[DFT-r2SCAN] intermetallic Rh6IrPd (C2/m): formation energy relative to the convex hull = 32 meV/atom, cohesive energy of the solid = 5.46 eV atom⁻¹, Fermi-level density of states = 1.19 per eV per atom, band-structure Sommerfeld coefficient γ_band = 22.48 mJ/(mol K²), density ρ = 13.67 g/cm³, ΔHf (incl. SOC) = 0.015 eV atom⁻¹
[r2SCAN+rVV10] intermetallic Sr2Cu2Al (R-3m): formation energy relative to the convex hull = 25 meV/atom, cohesive energy of the solid = 3.34 eV atom⁻¹, Fermi-level density of states = 0.65 per eV per atom, band-structure Sommerfeld coefficient γ_band = 7.60 mJ/(mol K²), density ρ = 3.81 g/cm³
[DFT-r2SCAN] La5Ir2 (C2/c): formation energy relative to the convex hull = 0.0 meV/atom, cohesive energy of the solid = 5.45 eV atom⁻¹, Fermi-level density of states = 1.02 per eV per atom, band-structure Sommerfeld coefficient γ_band = 16.87 mJ/(mol K²), density ρ = 8.36 g/cm³, ΔHf (incl. SOC) = -0.596 eV atom⁻¹
[DFT-r2SCAN] intermetallic Rh7Ir (Fm-3m): formation energy relative to the convex hull = 3 meV/atom, cohesive energy of the solid = 5.66 eV atom⁻¹, Fermi-level density of states = 1.22 per eV per atom, band-structure Sommerfeld coefficient γ_band = 23.04 mJ/(mol K²), density ρ = 13.75 g/cm³, ΔHf (incl. SOC) = -0.014 eV atom⁻¹
[DFT-r2SCAN] rhodium tin antimonide Rh4SnSb3 (Pm): formation energy relative to the convex hull = 0.0 meV/atom, cohesive energy of the solid = 4.63 eV atom⁻¹, Fermi-level density of states = 0.42 per eV per atom, band-structure Sommerfeld coefficient γ_band = 7.92 mJ/(mol K²), density ρ = 10.04 g/cm³, ΔHf (incl. SOC) = -0.541 eV atom⁻¹
[DFT-r2SCAN] Cu3GeBr2F6 (C2/m): formation energy relative to the convex hull = 62 meV/atom, cohesive energy of the solid = 3.58 eV atom⁻¹, Fermi-level density of states = 0.40 per eV per atom, band-structure Sommerfeld coefficient γ_band = 11.2 mJ/(mol K²), density ρ = 4.91 g/cm³
[DFT-r2SCAN] NpPuS3 (Pnma): formation energy relative to the convex hull = 0.0 meV/atom, cohesive energy of the solid = 5.47 eV atom⁻¹, Fermi-level density of states = 0.06 per eV per atom, band-structure Sommerfeld coefficient γ_band = 0.70 mJ/(mol K²), density ρ = 8.33 g/cm³, ΔHf (incl. SOC) = -2.121 eV atom⁻¹
[DFT-r2SCAN] FeB-type NiY: formation energy relative to the convex hull = 0.0 meV/atom, cohesive energy of the solid = 4.76 eV atom⁻¹, Fermi-level density of states = 0.70 per eV per atom, band-structure Sommerfeld coefficient γ_band = 3.30 mJ/(mol K²), density ρ = 6.10 g/cm³
[DFT-r2SCAN] intermetallic Ti3CuZn2 (P4/mmm): formation energy relative to the convex hull = 25 meV/atom, cohesive energy of the solid = 3.68 eV atom⁻¹, Fermi-level density of states = 0.56 per eV per atom, band-structure Sommerfeld coefficient γ_band = 7.98 mJ/(mol K²), density ρ = 6.24 g/cm³
[DFT-r2SCAN] intermetallic La2Ni3Zn (Fmmm): formation energy relative to the convex hull = 49 meV/atom, cohesive energy of the solid = 4.16 eV atom⁻¹, Fermi-level density of states = 0.95 per eV per atom, band-structure Sommerfeld coefficient γ_band = 13.50 mJ/(mol K²), density ρ = 7.19 g/cm³
[DFT-r2SCAN] intermetallic V3Pd6Pt2 (P-1): formation energy relative to the convex hull = 72 meV/atom, cohesive energy of the solid = 4.85 eV atom⁻¹, Fermi-level density of states = 0.87 per eV per atom, band-structure Sommerfeld coefficient γ_band = 22.5 mJ/(mol K²), density ρ = 12.19 g/cm³, ΔHf (incl. SOC) = -0.306 eV atom⁻¹
[r2SCAN+rVV10] indium telluride InTe2 (C2/m): formation energy relative to the convex hull = 81 meV/atom, cohesive energy of the solid = 2.83 eV atom⁻¹, Fermi-level density of states = 0.06 per eV per atom, band-structure Sommerfeld coefficient γ_band = 0.45 mJ/(mol K²), density ρ = 6.29 g/cm³, ΔHf (incl. SOC) = -0.275 eV atom⁻¹
[DFT-r2SCAN] IrLaAsF (P4/nmm): formation energy relative to the convex hull = 50 meV/atom, cohesive energy of the solid = 5.84 eV atom⁻¹, Fermi-level density of states = 0.14 per eV per atom, band-structure Sommerfeld coefficient γ_band = 1.28 mJ/(mol K²), density ρ = 9.90 g/cm³, ΔHf (incl. SOC) = -2.127 eV atom⁻¹
[DFT-r2SCAN] intermetallic BaPdZn2 (R-3m): formation energy relative to the convex hull = 10 meV/atom, cohesive energy of the solid = 2.73 eV atom⁻¹, Fermi-level density of states = 0.53 per eV per atom, band-structure Sommerfeld coefficient γ_band = 5.04 mJ/(mol K²), density ρ = 6.44 g/cm³
[r2SCAN+rVV10] lanthanum gallium bismuth antimonide LaGaBiSb (C2221): formation energy relative to the convex hull = 14 meV/atom, cohesive energy of the solid = 3.92 eV atom⁻¹, Fermi-level density of states = 0.17 per eV per atom, band-structure Sommerfeld coefficient γ_band = 1.60 mJ/(mol K²), density ρ = 7.83 g/cm³, ΔHf (incl. SOC) = -0.761 eV atom⁻¹
[DFT-r2SCAN] YRhCu4 (F-43m): formation energy relative to the convex hull = 57 meV/atom, cohesive energy of the solid = 4.45 eV atom⁻¹, Fermi-level density of states = 0.57 per eV per atom, band-structure Sommerfeld coefficient γ_band = 7.98 mJ/(mol K²), density ρ = 8.74 g/cm³